First-principles data

Formula  Symmetry  Theory  Remark  Total spin moment [μB/formula unit]
ZnVO(SeO3)2  P21/c  r2SCAN+U  the magnetic order is undecided  0.50
Zr2BeC2  R3m  r²SCAN  -  0.00
Ti2NbGa  Cmcm  r²SCAN  -  0.00
Zr2TaC3  Pnma  r²SCAN  -  0.00
FeCr2CSn  P4/mmm  PBE  doubtful; another spin order may be lower  3.61
Cu21Ag19  P1  r²SCAN  -  0.00
Sr2Ge  Fm-3m  HSE06  -  0.00
Li5Ni2Fe5O12  P2/m  r2SCAN+U  -  25.00